L12 ScPt3 (Pm-3m) by DFT (PBEsol) => conventional cell volume (Z = 1) 61.67 Å³, volume per atom 15.42 Å³
C15H16INORu (#2) by r2SCAN+rVV10 => volume of the conventional unit cell (70 atoms) 700.7 Å³
CuScO3 (#57) by DFT (r2SCAN) => volume of the conventional unit cell (Z = 4) 213.5 Å³
Ga2MgS2Se2 (#5) by DFT (PBEsol) => cell volume V 326.0 Å³, number of atoms in the cell 14, volume per atom 23.28 Å³
potassium persulfate (#2) by DFT (r2SCAN) => conventional cell volume 181.6 Å³, number of formula units Z 1
HfBaAs2O8 (#12) by DFT (PBEsol) => cell volume V 378.9 Å³, number of formula units Z 2
Al2AgSrSi (#44) by r2SCAN+SOC => unit cell volume 208.0 Å³, number of atoms in the cell 10
Sn2Ga2S5 (#33) by optB86b-vdW => unit cell volume (36 atoms) 844.9 Å³
Y2CaH4 (#164) by DFT (r2SCAN) => unit-cell volume 110.2 Å³, number of formula units Z 1
CrMoVW (#99) by MACE-MPA-0 (machine-learned potential) => unit cell volume 57.24 Å³, number of atoms in the cell 4, volume per atom 14.31 Å³
HfSiSe (P4/nmm) by DFT (PBEsol) => conventional cell volume (6 atoms) 105.8 Å³
Ru2LaMgGe2 (#99) by r2SCAN+rVV10 => volume of the unit cell (Z = 1) 118.8 Å³
C4Br4S3 (#2) by PBEsol+D3(BJ) => unit-cell volume 446.7 Å³, number of formula units Z 2
Cr2CsNS2 (#123) by DFT (PBE) => unit-cell volume (12 atoms) 229.2 Å³, volume per atom 19.10 Å³
Bi2ZrHf3As2 (#156) by DFT (PBEsol) => cell volume V (8 atoms) 176.0 Å³
cesium sulfide (#225) by DFT (r2SCAN) => unit cell volume (Z = 4) 543.4 Å³
VCu3O3 (#4) by r2SCAN+U => conventional cell volume 175.0 Å³, number of formula units Z 2
Sc3BC3 (#63) by DFT (r2SCAN) => unit cell volume (Z = 4) 344.7 Å³
Ga2S2Te (#109) by PET-OMAD-S (machine-learned potential) => unit-cell volume 501.6 Å³, number of atoms in the cell 20
NaZrPO5 (C2/c) by DFT (r2SCAN) => conventional cell volume (Z = 4) 409.3 Å³
Be2MgN2 (#164) by PET-MAD-S 1.6 (machine-learned potential) => unit cell volume (5 atoms) 37.82 Å³
AuSrP (#194) by CAM-B3LYP => unit cell volume (Z = 2) 140.1 Å³
BiAlPd2K (#139) by r2SCAN+rVV10 => unit cell volume (Z = 4) 450.4 Å³
NdRh3B (Pm-3m) by DFT (r2SCAN) => unit-cell volume 75.65 Å³, number of formula units Z 1